{"compound": "anatase HfO2", "space_group": "I41/amd", "method": "DFT-PBE", "unit-cell volume (12 atoms) [Å³]": 169.7}
{"compound": "manganese iron boride (Mn3FeB4)", "space_group": "Pc, No. 7", "method": "DFT-PBEsol", "unit-cell volume [Å³]": 128.1, "number of atoms in the cell": 16, "volume per atom [Å³]": 8.008}
{"compound": "W6PtAl intermetallic", "space_group": "Pm-3, No. 200", "method": "PET-OMAD-S (machine-learned potential)", "volume of the conventional unit cell [Å³]": 122.8, "number of formula units Z": 1, "volume per atom [Å³]": 15.35}
{"compound": "lanthanum manganese silicide (LaMn2Si2)", "space_group": "I4/mmm, No. 139", "method": "DFT-PBEsol", "volume of the unit cell [Å³]": 165.3, "number of formula units Z": 2}
{"compound": "C2Si3", "space_group": "Imma", "method": "GFN1-xTB (tight binding)", "cell volume V (Z = 4) [Å³]": 269.9}
{"compound": "Ga4P2AsSb", "space_group": "Pmm2, No. 25", "method": "GFN1-xTB (tight binding)", "volume of the unit cell [Å³]": 194.4, "number of formula units Z": 1}
{"compound": "magnesium yttrium arsenide (Mg2YAs2)", "space_group": "P-3m1, No. 164", "method": "DFT-HSE06", "conventional cell volume (Z = 1) [Å³]": 110.9}
{"compound": "AgCeNSe", "space_group": "P4/nmm", "method": "DFT-r2SCAN", "unit cell volume (8 atoms) [Å³]": 151.6}
{"compound": "Cu2In2STe3", "space_group": "C2", "method": "DFT (LDA)", "cell volume V (16 atoms) [Å³]": 422.1}
{"compound": "magnesium cadmium mercury telluride (MgCdHg2Te4)", "space_group": "P3m1, No. 156", "method": "PET-OMAD-S+D3(BJ) (machine-learned potential)", "conventional cell volume [Å³]": 263.5, "number of formula units Z": 1}
{"compound": "GeTa3C3Sn", "space_group": "R3m, No. 160", "method": "PET-OMAD-S (machine-learned potential)", "conventional cell volume (hexagonal axes, Z = 3) [Å³]": 383.6, "volume per atom [Å³]": 15.98}
{"compound": "barium silver phosphide (BaAgP)", "space_group": "P6_3/mmc, No. 194", "method": "r2SCAN+rVV10", "unit cell volume (Z = 2) [Å³]": 154.3, "volume per atom [Å³]": 25.71}
{"compound": "cesium yttrium cadmium selenide (CsYCdSe3)", "space_group": "Cmcm, No. 63", "method": "DFT-r2SCAN", "unit cell volume (Z = 4) [Å³]": 769.9}
{"compound": "manganese diboride", "space_group": "R-3m, No. 166", "method": "DFT-PBEsol", "unit cell volume (hexagonal axes, Z = 6) [Å³]": 134.2}
{"compound": "yttrium chromium indium nitride (Y6CrIn2N3)", "space_group": "C2/m, No. 12", "method": "SOGGA", "unit cell volume (Z = 2) [Å³]": 479.5, "volume per atom [Å³]": 19.98}
{"compound": "zirconium tin sulfide (ZrSn2S6)", "space_group": "P-31c, No. 163", "method": "PET-OMat-S+D3(BJ) (machine-learned potential)", "volume of the unit cell (18 atoms) [Å³]": 404.8}
{"compound": "niobium germanide (Nb10Ge7)", "space_group": "P-31m, No. 162", "method": "PET-MAD-S 1.6 (machine-learned potential)", "unit cell volume (Z = 1) [Å³]": 285.8, "volume per atom [Å³]": 16.81}
{"compound": "In2Ga3PAs4", "space_group": "R3m, No. 160", "method": "DFT-PBEsol", "unit cell volume (hexagonal axes) [Å³]": 729.7, "number of formula units Z": 3, "volume per atom [Å³]": 24.32}
{"compound": "hafnium platinum selenide (HfPtSe4)", "space_group": "P2/m, No. 10", "method": "optB88-vdW", "conventional cell volume [Å³]": 143.8, "number of atoms in the cell": 6}
{"compound": "C15H14ON2", "space_group": "P-1, No. 2", "method": "r2SCAN+D4", "unit cell volume [Å³]": 577.9, "number of formula units Z": 2, "volume per atom [Å³]": 9.030}
{"compound": "zinc zirconium titanium nitride (Zn16Zr15TiN32)", "space_group": "P1, No. 1", "method": "DFT-r2SCAN", "cell volume [Å³]": 851.2, "number of formula units Z": 1}
{"compound": "Os3Be intermetallic", "space_group": "P6_3/mmc, No. 194", "method": "DFT-r2SCAN", "cell volume (8 atoms) [Å³]": 103.9, "volume per atom [Å³]": 12.99}
{"compound": "BC8 elemental tin", "method": "TPSS", "unit-cell volume (16 atoms) [Å³]": 517.8}
{"compound": "TaV2S6", "space_group": "R-3", "method": "r2SCAN+rVV10", "remark": "doubtful", "volume of the unit cell (hexagonal axes) [Å³]": 504.0, "number of formula units Z": 3}